Simulation summary

Crystal  Space group  Method  Remark  Result
Sr2PdZnSi6  Cm  PET-OMat-S (machine-learned potential)  -  volume of the unit cell (Z = 2) 384.7 Å³
Nb3Mn5Co3Al  P3m1  HSEsol  -  volume of the unit cell 143.2 Å³; number of formula units Z 1
CdZnAsI  R3m  LDA  -  volume of the unit cell (hexagonal axes) 334.3 Å³; number of formula units Z 3; volume per atom 27.86 Å³
BaCaMn4Bi4  Pm  SevenNet-l3i5 (machine-learned potential)  not the ground state; doubtful: it relaxed to a cell whose proportions differ from the given one's by over 8%  volume of the unit cell 275.2 Å³; number of formula units Z 1; volume per atom 27.52 Å³
PrPmO2(O2)  Cm  r2SCAN  -  volume of the unit cell (Z = 2) 175.4 Å³
TlTaS3  Pnma  r2SCANh  -  volume of the unit cell (Z = 4) 475.2 Å³
V2RuIrO8  P2/m  LDA  -  volume of the unit cell 117.4 Å³; number of atoms in the cell 12
Pd2Cd5Au  Cmmm  vdW-DF3-opt1  -  volume of the unit cell (Z = 2) 285.5 Å³
Na3Al(SO4)3  R-3  r2SCAN  -  volume of the unit cell (hexagonal axes, Z = 6) 1362 Å³; volume per atom 11.95 Å³
Te3Se3  R3  HSEsol  -  volume of the unit cell (hexagonal axes) 541.4 Å³; number of atoms in the cell 18
SrAgMnTe3  P21/m  r2SCAN+rVV10  -  volume of the unit cell (Z = 2) 332.6 Å³
CuBiSeTe  R-3m  r2SCAN+D3(BJ)  -  volume of the unit cell (hexagonal axes, 24 atoms) 637.6 Å³
SnSe (stannous selenide)  P63/mmc  LDA  -  volume of the unit cell 106.4 Å³; number of atoms in the cell 4
HfMoC2  R3m  r2SCAN  -  volume of the unit cell (hexagonal axes) 136.9 Å³; number of atoms in the cell 12; volume per atom 11.41 Å³
NbTaMo2  Cmmm  AM05  -  volume of the unit cell 130.7 Å³; number of atoms in the cell 8
CuMgFeO3  P4/nmm  r2SCAN+U  -  volume of the unit cell (12 atoms) 115.9 Å³
NaBeSb  P4/nmm  HSE06  -  volume of the unit cell (Z = 2) 127.3 Å³
HoTa4C5  R-3m  PBE  -  volume of the unit cell (hexagonal axes) 357.0 Å³; number of atoms in the cell 30
RhLiPb4  I422  PBEsol  -  volume of the unit cell (12 atoms) 267.1 Å³; volume per atom 22.26 Å³
Hf2NF2  P-3m1  r2SCAN+rVV10  -  volume of the unit cell (Z = 1) 62.15 Å³
zinc-blende CdS  F-43m  PBEsol  -  volume of the unit cell 196.8 Å³; number of formula units Z 4
La3Ir2Pt2Ge4  Immm  r2SCAN  -  volume of the unit cell (Z = 2) 458.3 Å³
MoAs2 (molybdenum diarsenide)  C2/m  r2SCAN  -  volume of the unit cell 203.7 Å³; number of formula units Z 4; volume per atom 16.98 Å³
SnTiSSe3  P3m1  optB88-vdW  -  volume of the unit cell (6 atoms) 145.3 Å³
Li2LaReN4  I-42m  PBE  -  volume of the unit cell 205.3 Å³; number of formula units Z 2
BaNi2Sn2O7  I4/mmm  PBEsol  not the ground state  volume of the unit cell (Z = 2) 289.9 Å³
In4Sb3As  Pm-3m  HSE06  -  volume of the unit cell 214.4 Å³; number of formula units Z 1
anti-CdCl2-type dicesium oxide  -  PET-OMat-S (machine-learned potential)  -  volume of the unit cell (hexagonal axes) 328.3 Å³; number of formula units Z 3
TiGeSi2N4O2  P1  SevenNet-l3i5 (machine-learned potential)  -  volume of the unit cell 134.5 Å³; number of formula units Z 1
W3Ni4  I4/mmm  EAM (force field)  doubtful: it relaxed to a cell whose proportions differ from the given one's by over 8%  volume of the unit cell 188.6 Å³; number of atoms in the cell 14
Na3Y2LuS6  C2/m  LDA  -  volume of the unit cell 501.6 Å³; number of atoms in the cell 24
BaSrZn4In2Ga2  Amm2  HISS  -  volume of the unit cell 465.4 Å³; number of formula units Z 2